Calculated properties

Q: What does r2SCAN+rVV10 give for β-ZrNCl?
A: The density is 4.50 g/cm³, the energy above competing phases is -194 meV/atom and the cohesive energy is 6.22 eV/atom.

Q: What does r²SCAN give for ZnCrVO₄ (space group #74)?
A: The density is 5.32 g/cm³, the energy above competing phases is 8 meV/atom and the cohesive energy is 5.33 eV/atom.

Task: estimate the PBE result for NdPdSn (space group #189).
Answer: density 8.72 g/cm³, energy above competing phases -87 meV/atom and states at Fermi level 0.36 per eV per atom

Task: estimate the PBE result for MgWO₄ (space group #186).
Answer: density 2.81 g/cm³, energy above competing phases -99 meV/atom and cohesive energy 6.17 eV/atom
Experimentally, MgWO4 (P2/c) has a density of 6841 kg/m³.

Task: estimate the r²SCAN result for LuTl3 (space group Pm-3m).
Answer: density 12.67 g/cm³, energy above competing phases 11 meV/atom, cohesive energy 2.81 eV/atom and states at Fermi level 0.48 per eV per atom

Q: What does r²SCAN give for Li₂C₂ (space group #71)?
A: The density is 1.35 g/cm³, the energy above competing phases is 11 meV/atom and the cohesive energy is 4.67 eV/atom.
In the lab, Li2C2 (Immm) shows a density of 1.31 g/cm³ (orthorhombic, X-ray).

Task: estimate the r²SCAN result for LuRu (space group #221).
Answer: density 12.53 g/cm³, cohesive energy 5.72 eV/atom and states at Fermi level 0.806 per eV per atom

Task: estimate the r²SCAN result for Zr₂CN (space group #166).
Answer: density 6.88 g/cm³, cohesive energy 7.47 eV/atom and states at Fermi level 0.25 per eV per atom

Task: estimate the r²SCAN result for SrCuTeF (space group #129).
Answer: density 5.98 g/cm³, energy above competing phases 11 meV/atom and cohesive energy 4.33 eV/atom

Q: What does r2SCAN+rVV10 give for Sr₃InRhO₆ (space group #167)?
A: The density is 6.33 g/cm³, the energy above competing phases is -57 meV/atom and the cohesive energy is 5.30 eV/atom.

Task: estimate the optB86b-vdW result for Cs2PdBr4 (space group P4/mmm).
Answer: density 4.05 g/cm³ and energy above competing phases 23 meV/atom

Q: What does r²SCAN give for TaMoS₄ (space group #187)?
A: The density is 5.68 g/cm³, the energy above competing phases is 20 meV/atom, the cohesive energy is 5.30 eV/atom and the states at Fermi level is 0.32 per eV per atom.

Task: estimate the r²SCAN result for CsNaFe2O4 (space group C2221).
Answer: density 4.16 g/cm³, energy above competing phases 69 meV/atom and cohesive energy 4.52 eV/atom

Task: estimate the r²SCAN result for Fe4PdP (space group P-3m1).
Answer: density 8.16 g/cm³, energy above competing phases 177 meV/atom, cohesive energy 4.41 eV/atom and states at Fermi level 0.43 per eV per atom

Task: estimate the r²SCAN result for Li₃MgO(PO₄) (space group #33).
Answer: density 2.53 g/cm³, energy above competing phases 85 meV/atom and cohesive energy 4.98 eV/atom

Task: estimate the r²SCAN result for LuMgPb (space group #189) (ISPIN = 1).
Answer: density 8.92 g/cm³, cohesive energy 3.29 eV/atom and states at Fermi level 0.906 per eV per atom